Computed values

Fe5Sn (space group Cmmm) was studied in DFT (PBEsol), where its unit-cell volume equals 149.0 Å³ and its number of atoms in the cell equals 12. Within DFT (PBE), tetragonal ZrTa (space group P4/mmm) is found to have a cell volume (Z = 1) of 41.10 Å³. tetragonal Si$_5$C$_3$Ge$_2$ (space group I$\bar{4}$m2) was studied in PET-OMAD-S (machine-learned potential), where its unit cell volume equals 277.2 Å³, its number of formula units Z equals 2 and its volume per atom equals 13.86 Å³. Within hybrid DFT (HSE06), hexagonal NaLi$_4$CuN$_2$ (space group P6/mmm) is found to have a unit cell volume (Z = 1) of 95.36 Å³. Within r²SCAN+rVV10, Ge4TeSe3 (space group Pmn21) is found to have a unit cell volume of 387.2 Å³, a number of formula units Z of 2 and a volume per atom of 24.20 Å³. Within AM05, trigonal Cs$_3$Sb$_2$Cl$_9$ (space group P321) is found to have a cell volume of 506.1 Å³ and a number of atoms in the cell of 14. Within SevenNet-l3i5+D3(BJ) (machine-learned potential), trigonal GeInSbSe (space group P3m1) is found to have a conventional cell volume of 113.8 Å³ and a number of atoms in the cell of 4. hexagonal Al$_2$TeSe (space group P$\bar{6}$m2) was studied in DFT-LDA, where its volume of the conventional unit cell equals 213.9 Å³ and its number of formula units Z equals 2. Within DFT (r2SCAN), orthorhombic Ba$_2$ScBiPb$_2$O$_9$ (space group Cmmm) is found to have a unit cell volume (Z = 2) of 450.4 Å³. rhombohedral KNbSe$_3$ (space group R$\bar{3}$) was studied in DFT (r2SCAN), where its cell volume V (hexagonal axes, 30 atoms) equals 876.9 Å³. Within r²SCAN+rVV10, Ba2AuN (space group P-3m1) is found to have a cell volume (4 atoms) of 109.2 Å³ and a volume per atom of 27.31 Å³. NbGe (space group Pnma) was studied in DFT (PBEsol), where its unit cell volume (8 atoms) equals 131.2 Å³. Ge2SnSSe2 (space group Imm2) was studied in DFT (r2SCAN), where its conventional cell volume equals 291.3 Å³ and its number of atoms in the cell equals 12. Within DFT (PBE), trigonal Pb$_3$C$_2$Ge (space group P3m1) is found to have a unit-cell volume (Z = 1) of 143.7 Å³. Within SevenNet-l3i5 (machine-learned potential), Mg4Rh8Al3Si (space group Pm-3m) is found to have a cell volume V of 224.9 Å³ and a number of formula units Z of 1. Within DFT (r2SCAN), hexagonal TiWC$_2$ (space group P6$_3$/mmc) is found to have a volume of the conventional unit cell (48 atoms) of 490.1 Å³.